DFT results

Compound & Method & a-axis lattice constant [angstrom] & Crystal density [g cm⁻³] & Mean NN distance [angstrom] & Mean bond length at the Sr site for 12-fold coordination [angstrom] & observed \\
\hline
fcc strontium & DFT-PBEsol & 5.918 & 2.807 & 4.185 & 4.185 & a = 6.08 Å (fcc, 298 K), density 2.6 g/cm³ (α (fcc)) \\